According to r²SCAN, RuIr₂Zn [P4/mmm] has a wavelength at the reflectance minimum of 520 nm and a reflectance at the dip of 62 %. According to r2SCAN shifted to the HSE06 gap, TlBiMg₂O₆ [R3] has a real part of the refractive index at 589 nm with the electric field perpendicular to c of 2.48 and a n (E ∥ c, λ = 589 nm) of 2.36. At the r2SCAN+U level, KYCu₂O₄ [P4/mmm] shows an energy above the convex hull of 12 meV atom⁻¹ and a calculated density of 5.08 g/cm^3. At the r2SCAN+rVV10 level, the Lu₂O₃ (110)/RuAl (110) interface (remark: this method missed its lab check) shows an out-of-plane electronic dielectric constant of the film of 3.93. At the r2SCAN+rVV10 level, glassy Hf₀.₃₁Y₀.₂₆Al₀.₂₄La₀.₁₉O₁.₆₅₅ (remark: a learned potential made the glass) shows a mass density (ρ) of 6.379 g/cm^3, an elastic modulus of 118.406 GPa, a mean coordination of the cations of 5.991, a mean bond length of 2.191 angstrom and an energy of formation of -3.663 eV per atom. According to r²SCAN, Ti₄NbN₅ [I4/mmm] (same cell size and shape as Ti₄CrN₅) has a near-Fermi-level density of states (DOS, window half-width ≈ 0.2 eV) of 0.387 states/eV per atom. At the PBEsol level, Ag2HgGeSe4 [I-42m] shows a lowest zone-centre optic mode frequency (negative when imaginary) of 18.32 1/cm. At the HSE06 level, AlPO₄ [P2₁] shows a theoretical minimum direct band gap of 5.99 eV.